Calculated properties

Task: estimate the r²SCAN with HSE06 band edges result for O on P's site in Cu4SnP10 [R3m] (site 9b at 0.16 0.84 0.83) (remark: further charges may be stable).
Answer: (-1/+1) level relative to the valence band maximum 0.88 eV and (-1/+1) level's depth below the conduction band minimum 0.17 eV

Task: estimate the HSE06 result for Cl in an interstitial position (Cl_i) in a-Al2HfO5 (site-averaged) (remark: this method failed its lab check; a learned potential made the glass).
Answer: (0/+1) level relative to the valence band maximum 1.79 eV, donor ionization energy (0/+1) 3.94 eV, acceptor ionization energy (-1/0) 1.36 eV, (-1/0) level's depth below the conduction band minimum 4.37 eV, (-1/+1) level relative to the valence band maximum 1.58 eV and (-1/+1) level's depth below the conduction band minimum 4.15 eV